Simulation summary

formula & space group & case & functional & remark & formation energy with Fermi level in mid gap [eV] \\
\hline
LaCuTeS & P2$_1$/c & S vacancy ($\mathrm{V_{S}}$), optimal growth conditions for forming the defect & r2SCAN with HSE06 band edges & further charges may be stable & 2.47 \\
LiBO2 & I-42d & interstitial Li, in the growth that favours it most & r2SCAN with HSE06 band edges & - & 2.21 \\
ordered Ge$_{0.1875}$Si$_{0.8125}$ & P1 & In substitutional on Ge ($\mathrm{In_{Ge}}$), Wyckoff 1a (0.5, 0.82, 0.06), at the chemical potential limit that most favors the defect & r2SCAN with HSE06 band edges & - & 1.10 \\
ordered Ga$_{0.75}$Al$_{0.25}$P & I$\bar{4}$2m & Ga vacancy ($\mathrm{V_{Ga}}$), 4d (0, 0.5, 0.25), growth limit minimizing the defect's ΔH$_f$ & r2SCAN with HSE06 band edges & - & 3.19 \\
Bi$_2$Se$_3$ & C2/m & N substitutional on Se ($\mathrm{N_{Se}}$), 4i site at (0.17, 0, 0.14), under the growth conditions most favorable for the defect & r2SCAN+rVV10 with HSE06 band edges & - & 3.05 \\
Sr$_2$SnS$_4$ & Ama2 & S-on-Sn antisite ($\mathrm{S_{Sn}}$), optimal growth conditions for forming the defect & r2SCAN+rVV10 with HSE06 band edges & further charges may be stable & 2.34 \\
AgCd$_2$GaS$_4$ & Pmn2$_1$ & Mg substitutional on Ga ($\mathrm{Mg_{Ga}}$), optimal growth conditions for forming the defect & r2SCAN with HSE06 band edges & - & 0.54 \\
delafossite CuInO$_2$ & - & N substitutional on O ($\mathrm{N_{O}}$), optimal growth conditions for forming the defect & r2SCAN with HSE06 band edges & further charges may be stable & 3.54 \\
SrMg2S3 & P-3m1 & interstitial Mg, in the growth that favours it most & r2SCAN with HSE06 band edges & further charges may be stable & 0.89 \\
SrS$_2$ & I4/mcm & As substitutional on S ($\mathrm{As_{S}}$), optimal growth conditions for forming the defect & r2SCAN with HSE06 band edges & - & 1.98 \\
4H-Ge & - & substitutional C ($\mathrm{C_{Ge}}$), Wyckoff 4e, fractional coordinates (0, 0, 0.09), defect formation energy minimized over allowed chemical potentials & r2SCAN with HSE06 band edges & - & 2.39 \\
ordered BeTe$_{0.5}$S$_{0.5}$ & I$\bar{4}$2d & N substitutional on Te ($\mathrm{N_{Te}}$), optimal growth conditions for forming the defect & r2SCAN with HSE06 band edges & - & 1.79 \\
YSc$_3$Se$_6$ & P2$_1$/m & Pr substitutional on Y ($\mathrm{Pr_{Y}}$), optimal growth conditions for forming the defect & r2SCAN with HSE06 band edges & - & 0.01 \\
Ti$_2$Rh$_2$SbAs & Pm & H interstitial ($\mathrm{H_{i}}$), optimal growth conditions for forming the defect & r2SCAN with HSE06 band edges & - & 1.79 \\
Mg$_2$Cd$_2$TeSe$_3$ & C2 & F substitutional on Te ($\mathrm{F_{Te}}$), optimal growth conditions for forming the defect & r2SCAN+rVV10 with HSE06 band edges & further charges may be stable & 1.07 \\
BaSe$_3$ & P$\bar{4}$2$_1$m & As substitutional on Se ($\mathrm{As_{Se}}$), 2c site (0, 0.5, 0.17), most favorable growth conditions for this defect & r2SCAN+rVV10 with HSE06 band edges & - & 0.78 \\
Au$_2$O$_3$ & Fdd2 & Cu interstitial ($\mathrm{Cu_{i}}$), atomic chemical potentials pinned by the products of host decomposition & r2SCAN with HSE06 band edges & - & 2.04 \\
Zn$_2$Sn$_2$As$_3$N & C2 & O substitutional on N ($\mathrm{O_{N}}$), atomic chemical potentials pinned by the products of host decomposition & r2SCAN with HSE06 band edges & - & 0.63 \\
SnPO$_3$F & P2$_1$/c & S substitutional on F ($\mathrm{S_{F}}$), optimal growth conditions for forming the defect & r2SCAN+rVV10 with HSE06 band edges & - & 0.84 \\
chalcopyrite CuAlTe$_2$ & - & Mg substitutional on Cu ($\mathrm{Mg_{Cu}}$), optimal growth conditions for forming the defect & r2SCAN+rVV10 with HSE06 band edges & - & 1.02 \\
BaPd(SO$_4$)$_2$ & C2/m & Cl substitutional on O ($\mathrm{Cl_{O}}$), 4i site at (0.36, 0, 0.03), under the growth conditions most favorable for the defect & r2SCAN with HSE06 band edges & - & 2.20 \\
AsS & Pbcn & Se substitutional on S ($\mathrm{Se_{S}}$), 8d site (0.12, 0.07, 0.67), growth conditions most favorable to the defect & r2SCAN+rVV10 with HSE06 band edges & - & -0.01 \\
Cd$_2$Ge$_2$As$_3$P & C2 & O substitutional on P ($\mathrm{O_{P}}$), optimal growth conditions for forming the defect & r2SCAN+rVV10 with HSE06 band edges & - & 1.88 \\
GaPSeS$_3$ & P1 & Se-on-S antisite ($\mathrm{Se_{S}}$), Wyckoff 1a (0.15, 0.09, 0.74), at the chemical potential limit that most favors the defect & r2SCAN with HSE06 band edges & further charges may be stable & 0.03 \\
Sr$_2$ZnS$_3$ & Pnma & N substitutional on S ($\mathrm{N_{S}}$), 4c site (0.01, 0.25, 0.4), most favorable growth conditions for this defect & r2SCAN with HSE06 band edges & - & 2.68 \\
β-Y2Si2O7 & C2/m & Al on Si's site, in the growth that favours it most & r2SCAN with HSE06 band edges & - & 0.22 \\
CsNa8B21O36 & I-4 & interstitial Na, in the growth that favours it most & r2SCAN with HSE06 band edges & further charges may be stable & -0.39 \\
Sr$_3$WN$_4$ & Pmn2$_1$ & N-on-W antisite ($\mathrm{N_{W}}$), optimal growth conditions for forming the defect & r2SCAN with HSE06 band edges & - & 5.39 \\
Zn$_2$SnSiP$_4$ & I$\bar{4}$ & Al substitutional on Zn ($\mathrm{Al_{Zn}}$), Wyckoff 2a (0, 0, 0), at the chemical potential limit that most favors the defect & r2SCAN with HSE06 band edges & - & 0.23 \\
LaAg3P2S8 & C2/c & Cl on S's site, site 8f at 0.14 0.25 0.31, in the growth that favours it most & r2SCAN with HSE06 band edges & further charges may be stable & 1.53 \\
zinc blende Ge$_{0.5}$Si$_{0.5}$ & - & In substitutional on Si ($\mathrm{In_{Si}}$), optimal growth conditions for forming the defect & r2SCAN with HSE06 band edges & - & 0.75 \\
SbAsTeSe$_2$ & R3m & Tm substitutional on Sb ($\mathrm{Tm_{Sb}}$), optimal growth conditions for forming the defect & r2SCAN+rVV10 with HSE06 band edges & - & 0.15 \\